Simulation summary

compound & symmetry & functional & remark & result \\
\hline
Pd4GeSi3 & #6 & GGA-PBEsol & - & volume of the conventional unit cell (8 atoms) 118.9 Å³ \\
Ge3S2Se & #164 & DFT-LDA & - & volume of the conventional unit cell (6 atoms) 119.7 Å³; volume per atom 19.95 Å³ \\
ZnSe (zinc selenide) & - & r²SCAN & - & volume of the conventional unit cell 181.7 Å³; number of atoms in the cell 8 \\
wurtzite beryllium selenide & - & PBE+D2 & - & volume of the conventional unit cell (4 atoms) 68.26 Å³ \\
Tl2PaTe3 & #12 & r²SCAN+rVV10 & - & volume of the conventional unit cell 868.6 Å³; number of atoms in the cell 24 \\
Gd2Bi & #194 & GGA-PBE & - & volume of the conventional unit cell 179.6 Å³; number of atoms in the cell 6; volume per atom 29.94 Å³ \\
K2WO3S & #12 & r²SCAN & - & volume of the conventional unit cell (28 atoms) 575.7 Å³ \\
Cs2Zn2B2As3PO16 & #1 & MACE-MPA-0 (machine-learned potential) & - & volume of the conventional unit cell 423.3 Å³; number of atoms in the cell 26 \\
RbO3 (rubidium ozonide) & #140 & r²SCAN & - & volume of the conventional unit cell (32 atoms) 601.3 Å³; volume per atom 18.79 Å³ \\
Sc5YN6 & #164 & r²SCAN & - & volume of the conventional unit cell 143.8 Å³; number of atoms in the cell 12 \\
Be3N2 & Ia-3 & r²SCAN & - & volume of the conventional unit cell (Z = 16) 534.4 Å³; volume per atom 6.680 Å³ \\
AlPd2 & #139 & r²SCAN+SOC & - & volume of the conventional unit cell (Z = 2) 86.10 Å³ \\
MnFe2Pt3Ni6 & #25 & r²SCAN & - & volume of the conventional unit cell 148.2 Å³; number of formula units Z 1 \\
InAl3O6 & Cm & MACE-MPA-0 (machine-learned potential) & - & volume of the conventional unit cell 217.6 Å³; number of formula units Z 2 \\
rock-salt potassium iodide & - & r²SCAN & - & volume of the conventional unit cell 356.4 Å³; number of atoms in the cell 8; volume per atom 44.55 Å³ \\
Li2TiVO5 & P4/nmm & r²SCAN+U & - & volume of the conventional unit cell 199.1 Å³; number of atoms in the cell 18 \\
CuHfSn2S5 & #36 & r²SCAN & - & volume of the conventional unit cell 771.1 Å³; number of atoms in the cell 36; volume per atom 21.42 Å³ \\
Ba4GeSiO4 & Pmn21 & r²SCAN & - & volume of the conventional unit cell 456.2 Å³; number of formula units Z 2 \\
K3Ba3Bi2Sb & #44 & r²SCAN & - & volume of the conventional unit cell (18 atoms) 867.1 Å³ \\
Cd4S3Te & #156 & Stillinger-Weber (force field) & - & volume of the conventional unit cell 215.0 Å³; number of atoms in the cell 8; volume per atom 26.87 Å³ \\
Ti6O & #65 & SevenNet-l3i5 (machine-learned potential) & - & volume of the conventional unit cell 216.0 Å³; number of atoms in the cell 14; volume per atom 15.43 Å³ \\
ScBeSi & #194 & r²SCAN & - & volume of the conventional unit cell 90.42 Å³; number of formula units Z 2; volume per atom 15.07 Å³ \\
Th2Al3C4 & #156 & GGA-PBE & - & volume of the conventional unit cell (9 atoms) 132.8 Å³; volume per atom 14.75 Å³ \\
ZnScAlS4 & #74 & r²SCAN & - & volume of the conventional unit cell 541.8 Å³; number of atoms in the cell 28 \\
C6H10BrNO2 & #2 & rVV10 & - & volume of the conventional unit cell 371.6 Å³; number of atoms in the cell 40 \\
BaCu2O2 & I41/amd & GGA-PBEsol & - & volume of the conventional unit cell (20 atoms) 320.7 Å³; volume per atom 16.04 Å³ \\
TlNdS2 & Fd-3m & r²SCAN & - & volume of the conventional unit cell 1789 Å³; number of atoms in the cell 64 \\
MgZn2BeTe4 & #82 & r²SCAN+rVV10 & - & volume of the conventional unit cell 445.1 Å³; number of atoms in the cell 16 \\
Sr2Ir2SnSi & #99 & mBEEF & doubtful: it relaxed to a cell whose proportions differ from the given one's by over 8% & volume of the conventional unit cell 154.0 Å³; number of atoms in the cell 6 \\
HgCdSe2 & #186 & Stillinger-Weber (force field) & - & volume of the conventional unit cell 223.3 Å³; number of atoms in the cell 8 \\
GdSnC & #129 & GGA-PBEsol & - & volume of the conventional unit cell 124.3 Å³; number of formula units Z 2; volume per atom 20.71 Å³ \\
ScIn2Al2N5 & #12 & PET-OMat-S (machine-learned potential) & - & volume of the conventional unit cell 219.1 Å³; number of atoms in the cell 20 \\